DFT results

Compound  Symmetry  System  Functional  Result
InAsO₃  R3m  at T = 600 K  DFT (r2SCAN)  frequency below which heat is carried (50%) 42 cm-1; frequency below which heat is carried (90%) 109 cm-1
Li₃Sc₃HfSe₈  R3̄m  -  r2SCAN shifted to the HSE06 gap  refractive index at long wavelengths 2.69; electronic permittivity 7.23; refractive index at 589 nm 3.03; birefringence at long wavelengths 0.259; birefringence at 589 nm 0.460; onset of direct absorption at 1 per μm 2.60 eV
A15 V₃Ir  -  -  PBEsol + spin-orbit coupling  resistivity rise at 300 K 0.40 % per K; resistivity at 77 K 2.5 μΩ cm; resistivity of 8nm wire along best of three axes at 300 K 40 μΩ cm; current weighted mean free path at 300 K 5.4 nm; Drude lifetime at 300 K 13 fs; electronic thermal conductivity by Wiedemann Franz at 300 K 28 W/(m K)
PuSbCl₆  R3̄  -  r2SCAN+rVV10 shifted to the HSE06 gap  refractive index at 589 nm (across c) 2.00; refractive index at 589 nm (along c) 2.02